DFT results

| Formula | Space group | Functional | Result |
|---|---|---|---|
| KNH2 | P21/m | r²SCAN+rVV10 | hole density-of-states effective mass 4.6 m_e; valence-band effective DOS at 300 K 2.5e+20 per cm³; energy spacing of the two uppermost valence bands 0.24 eV |
| CeCl6Pd | P-1 | r²SCAN+rVV10 | hole density-of-states effective mass 6.9 m_e; valence-band effective DOS at 300 K 4.5e+20 per cm³; energy spacing of the two uppermost valence bands 0.41 eV |
| AgBSe2 | P2_1 | r²SCAN+rVV10 | hole density-of-states effective mass 2.8 m_e; valence-band effective DOS at 300 K 1.2e+20 per cm³; energy spacing of the two uppermost valence bands 0.37 eV |
| CmSeI | Pmmn | r²SCAN+rVV10 | hole density-of-states effective mass 1.3 m_e; valence-band effective DOS at 300 K 3.7e+19 per cm³; energy offset ΔE to the next same-spin valence band 0.02 eV |
| BrClCuO2Pb2 | Cm | r²SCAN+rVV10 | hole density-of-states effective mass 3.6 m_e; valence-band effective DOS at 300 K 1.7e+20 per cm³; energy offset ΔE to the next same-spin valence band 0.17 eV |
| IOU | C2/m | r²SCAN+rVV10 | hole density-of-states effective mass 12 m_e; valence-band effective DOS at 300 K 1e+21 per cm³; energy offset ΔE to the next same-spin valence band 0.00 eV |
| LiHCO3 | P-1 | r²SCAN+rVV10 | hole density-of-states effective mass 5.3 m_e; valence-band effective DOS at 300 K 3e+20 per cm³; energy spacing of the two uppermost valence bands 0.59 eV |